DFT results

| compound | symmetry | case | method | remark | result |
|---|---|---|---|---|---|
| rhombohedral Fe3W(PO4)6 | R3 | - | HSE06 | - | sizes of the largest moments within atomic spheres (Fe) 4.11 μB; sizes of the largest moments within atomic spheres (O) 0.22 μB |
| tetragonal PdAuIn2 | P4/mmm | (110)-oriented surface, 4.7 Å thick film | HSE12 | doubtful: the k-mesh, or the interpolation on it, may be too coarse | work function 4.48 eV |
| monoclinic YAgS2 | C2 | using the ScAgS2 cell parameters | HSE06 | - | calculated band gap 1.75 eV |
| P-3m1 Sb2Te(0001)/Cm ScAl3N4(010) [wurtzite (11-20)] Schottky contact | - | - | r2SCAN+rVV10 with HSE06 band edges | this method failed a lab check: a barrier's change between two metals on one substrate | electron barrier 2.72 eV; hole barrier 2.32 eV |
| monoclinic In2AlAsSe3 | Cm | - | r2SCAN+rVV10 | - | isochoric specific heat at 298 K 0.287 J/(g K) |
| orthorhombic La3CoBi | Pnma | - | r2SCAN+rVV10 | - | nearest neighbours (La–Co) 2.31 Å; nearest neighbours (La–Bi) 3.39 Å |
| tetragonal Pt3Ni2In | P4/mmm | - | PBEsol | - | transverse speed of sound in a polycrystal 1.777 km/s; elastic Debye temperature 247.0 K |
| monoclinic Ta2V4Ga3C3 | C2/c | - | r2SCAN | - | resistivity times mean free path along worst axis 35.9 ×10⁻¹⁶ Ω m² |
| Fe7Co | P2/m | - | r2SCAN | - | states at the Fermi level per eV per atom of its element (Fe 3d) 0.59; states at the Fermi level per eV per atom of its element (Co 3d) 0.30 |
| cubic Ba4MgSn3O12 | Im-3m | - | r2SCAN | - | bulk modulus 131 GPa |
| triclinic C11H13N5O6 | P-1 | - | r2SCAN+rVV10 | - | electrons per atom (filled shells, N 2p) 2.8; band centre from the valence band top (filled shells, N 2p) -6.86 eV |
| monoclinic Y2AlVO6 | P21/c | - | r2SCAN | - | formation energy -3.47 eV per atom |
| orthorhombic CaTi2IrO8 | Cmmm | - | r2SCAN | - | sizes of spin moments (with spin-orbit coupling, Ir) 0.78 μB |
| AuAsO4 | C2/c | - | r2SCAN | - | highest polar longitudinal frequency 877 cm-1 |
| glassy Al0.45Si0.35Ti0.13Ba0.07O1.705 | - | - | r2SCAN+rVV10 | a learned potential made the glass | mean Born charge (Al) 2.78 e; mean Born charge (Ba) 2.69 e; mean Born charge (O) -1.80 e; mean Born charge (Si) 3.24 e; mean Born charge (Ti) 3.91 e |
| orthorhombic Sr7In3N2 | Cmmm | - | r2SCAN | - | net magnetic moment 0.00 μB per atom |
| hexagonal RhPd2Zn3Ga3 | P-62m | - | r2SCAN | - | elastic constant (C11) 201 GPa; elastic constant (C12) 130 GPa; elastic constant (C13) 112 GPa; elastic constant (C33) 110 GPa; elastic constant (C44) 40.8 GPa |
| magnesium(0001) contact to monolayer germanium monosulfide | - | - | r2SCAN+rVV10 with HSE06 band edges | this method failed a lab check: a barrier's change between two contacts, against spectra | electron barrier 0.674 eV; hole barrier 1.726 eV |
| 1T-TiS2 | - | - | rVV10 | - | lowest optical phonon at the zone centre (negative if imaginary) 105.8 cm⁻¹ |
| ScHf3 | Imm2 | - | r2SCAN | - | permittivity at 633 nm (ε1) 6.9; permittivity at 633 nm (ε2) 20 |
| triclinic InSn5Ge6Si4 | P1 | short dopant–dopant distance | LDA | doubtful: it includes the strain energy of another functional's geometry | interaction energy of the pair (negative for attraction) 0.178 eV |
| I-42d CaGeN2(110) deposited on P-3m1 praseodymium(III) oxide (01-11), fit 2 | - | - | r2SCAN+rVV10 with HSE06 band edges | 4f levels left out | valence offset (film less substrate) 1.16 eV; conduction offset (film less substrate) -0.0251 eV |
| Ti5Ge3O | P63/mcm | Zr substituting for Ti (8-fold site), 1 in 20 | PBEsol+DMFT | - | largest lasting moment of a d shell in the paramagnet 0.154 μB; largest instantaneous moment of a d shell 1.646 μB |
| Pna21 bismuth indate (100) on top of I4mm BST50(100) [perovskite (110)] | - | - | r2SCAN+rVV10 | - | work of separation 2.24 J/m²; shortest distance across 1.94 Å; interface dipole -0.01 eV |
| V2WSi2 | P4/mbm | - | r2SCAN | - | bulk modulus 224 GPa |
| tetragonal Na4PuMo4O16 | I41/a | - | r2SCAN | - | elastic constant (C11) 74.5 GPa; elastic constant (C12) 29.4 GPa; elastic constant (C13) 35.6 GPa; elastic constant (C33) 70.2 GPa; elastic constant (C44) 21.8 GPa; elastic constant (C66) 19.2 GPa |
| P4/nmm SrTiN2(001) on top of Cmc21 bismuth metasilicate (100) | - | - | r2SCAN+rVV10 | - | shortest distance across 2.27 Å; interface dipole -3.44 eV |
| monoclinic Tm(SO4)(OH) | P21/c | - | r2SCAN | - | electron density of states mass 0.88 m_e; effective density of conduction states at 300 K 2.1e+19 per cm³; distance to the next conduction band 0.16 eV; hole mass 7.3 m_e; hole density of states mass 6.1 m_e; effective density of valence states at 300 K 3.8e+20 per cm³ |
| monoclinic C5H5ClIAs | P21/m | at 1 gigapascals | PBEsol+D3(BJ) | - | calculated band gap 2.44 eV |
| In0.75Al0.0625Ga0.1875P/indium phosphide heterostructure on InP(110) | - | - | HSE06 + spin-orbit coupling | - | electron barrier from the first layer into the second -0.026 eV; hole barrier from the first layer into the second 0.049 eV; calculated first layer's gap 1.362 eV; calculated second layer's gap 1.384 eV |
| orthorhombic TbNi4Si | Cmmm | - | r2SCAN | - | resistivity rise at 300 K 0.38 % per K; resistivity at 77 K 2.0 μΩ cm; resistivity of 8nm wire along best of three axes at 300 K 23 μΩ cm; current weighted mean free path at 300 K 8.0 nm; Drude lifetime at 300 K 16 fs; electronic thermal conductivity by Wiedemann Franz at 300 K 47 W/(m K) |
| trigonal Ca2Au2PBi | P3m1 | at 4 gigapascals | PBEsol | - | density of states within about 0.2 eV of the Fermi level 0.099 states/eV per atom |